First-principles data

## Cu2CdSiSe2S2 (Fmm2, orthorhombic)
r²SCAN results
E_hull: 15 meV/atom
cohesive energy Ec: 3.61 eV atom⁻¹
crystallographic density Dx: 4.92 g/cm³

## InGa3P3Sb (P3m1, trigonal), +0.8% biaxial strain parallel to (11-20)
PBEsol results
mean atomic volume: 23.7 A^3/atom

## MnPd8 (I4/mmm), spins alternating (110) planes
r²SCAN results
N(E) within ~0.4 eV of EF: 1.122 states/eV per atom
largest atomic spin magnetic moment: 4.282 μ_B

## ScTiGe (P-62m, hexagonal)
r²SCAN results
mean atomic volume: 18.6 A^3/atom

## Ag2GaAlO4 (I-4, tetragonal)
r²SCAN results
average on-site force constant of Ag: 48 N/m
average on-site force constant of Ga: 368 N/m
average on-site force constant of Al: 425 N/m
average on-site force constant of O: 244 N/m

## LaAgAs (P63/mmc, hexagonal)
r²SCAN results
orbital-resolved DOS at EF for La 5d (eV⁻¹ per La atom): 1.83
orbital-resolved DOS at EF for La 4f (eV⁻¹ per La atom): 0.13
orbital-resolved DOS at EF for Ag 4d (eV⁻¹ per Ag atom): 0.070
orbital-resolved DOS at EF for As 4s (eV⁻¹ per As atom): 0.008
orbital-resolved DOS at EF for As 4p (eV⁻¹ per As atom): 0.12

## C12H15NO (P21)
r2SCAN+rVV10 results
single-crystal elastic constant C11: 18.5 GPa
single-crystal elastic constant C12: 6.8 GPa
single-crystal elastic constant C13: 9.4 GPa
single-crystal elastic constant C22: 20.0 GPa
single-crystal elastic constant C23: 8.4 GPa
single-crystal elastic constant C33: 15.6 GPa

## TiZr2Ga2 (P4/mbm)
PET-OMat-S (machine-learned potential) results
mean atomic volume: 19.1 A^3/atom

## Mo4Rh2CoNi (P21/m), 2 + 2 superlattice
r²SCAN results
average distance from Ni to its 12 nearest neighbors: 2.686 Å
average distance from Co to its 12 nearest neighbors: 2.675 Å

## Im-3m Ta(100) on Fm-3m MgO(100)
r2SCAN+rVV10 with HSE06 band edges results
remark: this method failed a lab check: a barrier's change between two metals on one substrate
n-type Schottky barrier: 1.90 eV
p-type Schottky barrier: 4.80 eV

## ScNiCuGa (F-43m, cubic)
r²SCAN results
gallium 4s occupation number per atom: 1.2
occupied Ga 4s band center relative to the Fermi level: -7.18 eV
gallium 4p occupation number per atom: 2.9
occupied Ga 4p band center relative to the Fermi level: -3.15 eV

## LiTa2Ru3 (P4/mmm, tetragonal)
r²SCAN results
EFG Vzz (Li): 0.07 ×10²¹ V/m²
EFG asymmetry parameter η at the Li site: 0.00
magnitude of CQ(Li): 0.064 MHz
highest nuclear quadrupole resonance frequency of lithium: 0.032 MHz
EFG Vzz (Ta): 7.06 ×10²¹ V/m²
EFG asymmetry parameter η at the Ta site: 0.00

## (110) TlPS3 surface (Immm, orthorhombic), thickness t = 15.4 Å
PBEsol results
surface energy: 0.07 J m⁻²

## AgCd2GaO4 (I-42m, tetragonal)
r²SCAN results
ΔEf: -1.26 eV atom⁻¹

## Sr2MnO3Br (P4/nmm, tetragonal)
r2SCAN+U+rVV10 results
reflectivity at 450 nm: 10 %
reflectivity at 550 nm: 10 %
reflectivity at 633 nm: 11 %
reflectivity at 650 nm: 11 %

## CaIn12Sn6 (R-3, rhombohedral)
r²SCAN results
ΔEf: -0.01 eV atom⁻¹

## chalcopyrite CdGeP2 (I-42d), O on P's site, in the growth that favours it most
r2SCAN with HSE06 band edges results
formation energy at the VBM for charge state +1: 1.20 eV
formation energy at the VBM for charge state 0: 2.01 eV
formation energy at the VBM for charge state -1: 2.87 eV

## BaAl4Se7 (Pmn21, orthorhombic)
r2SCAN+rVV10 results
hole eff. mass (b direction): 1.0 m_e
mh* along c: 1.4 m_e
hole effective mass along [100]: 9.3 m_e

## TlNpBr6 (C2/m, monoclinic)
r2SCAN+rVV10 results
ΔEf: -1.22 eV atom⁻¹

## a-Ti0.9Al0.1O1.67N0.19/GaN interface
dielectric-dependent PBE0 results
remark: a learned potential made the glass
calculated insulator band gap: 3.919 eV

## Ba3Cu2O5 (Immm, orthorhombic), for T = 300 K
r²SCAN results
third- to second-order force ratio F3/F2 in percent at classical thermal displacements: 18
% of heat-carrying phonon scattering from 4ph processes: 5
coherence contribution to lattice thermal conductivity in percent: 6

## RbLi2AcBr6 (R-3, rhombohedral)
r2SCAN+rVV10 results
ab-plane hole mass: 3.3 m_e

## Ba2AgInP2F2 (P-4m2), light: 1069, lifetime: 1, gap: HSE06, bands: semilocal
AMSET (on r2SCAN's bands) results
electron mobility in the cell: 71.6 cm² V⁻¹ s⁻¹
hole mobility μp in the solar cell: 14.8 cm² V⁻¹ s⁻¹

## KErIn2Br6 (R3, rhombohedral)
r2SCAN+rVV10 results
density-of-states mass of conduction electrons: 3.8 m_e
effective density of states in the conduction band at 300 K: 1.9e+20 cm⁻³
gap to the next-higher conduction band: 0.12 eV
valence-band hole effective mass: 3.4 m_e
hole DOS mass mdh: 3.5 m_e
effective DOS Nv (T = 300 K): 1.6e+20 cm⁻³